Simulation summary

Task: estimate the r2SCAN+rVV10 result for chromium trioxide (CrO$_{3}$) in Ama2.
Answer: net magnetic moment 0.00 μB/formula unit

Q: What does DFT-r2SCAN give for CrWTiHf$_{2}$N$_{5}$ in Imm2 (remark: another spin order may be lower)?
A: The net magnetic moment is 1.94 μB/formula unit.

Task: estimate the DFT (LDA) result for Sr$_{2}$SnBi$_{2}$ in Cmc2$_{1}$.
Answer: net magnetic moment 0.00 μB/formula unit

Q: What does r2SCAN+rVV10 give for NaAc2FeO6 in Fm-3m (remark: not the ground state)?
A: The net magnetic moment is 3.0 μB/formula unit.